{"compound": "TiNb2Ta2N5", "space_group": "P3m1", "method": "GGA-PBEsol", "volume of the conventional unit cell [Å³]": 104.3, "number of formula units Z": 1}
{"compound": "AuAl", "space_group": "Pm-3m", "method": "GGA-PBEsol", "volume of the conventional unit cell [Å³]": 32.29, "number of atoms in the cell": 2}
{"compound": "L10 AuCu", "space_group": "P4/mmm", "method": "GGA-PBEsol", "volume of the conventional unit cell (Z = 1) [Å³]": 28.43}
{"compound": "TaNb7C4N4", "space_group": "C2", "method": "GGA-PBEsol", "volume of the conventional unit cell [Å³]": 350.2, "number of formula units Z": 2}
{"compound": "Cd2SnGeN4", "space_group": "Pmn21", "method": "r2SCAN meta-GGA", "volume of the conventional unit cell [Å³]": 228.6, "number of formula units Z": 2, "volume per atom [Å³]": 14.29}
{"compound": "HfZn3", "space_group": "I4/mmm", "method": "rMS-RPBEl", "volume of the conventional unit cell [Å³]": 126.7, "number of atoms in the cell": 8}
{"compound": "RbYVBr6", "space_group": "P-31c", "method": "r2SCAN+U+rVV10", "volume of the conventional unit cell (Z = 2) [Å³]": 636.7}
{"compound": "In3Ga3P2Sb2As2", "space_group": "C2", "method": "r2SCAN meta-GGA", "volume of the conventional unit cell (24 atoms) [Å³]": 638.0}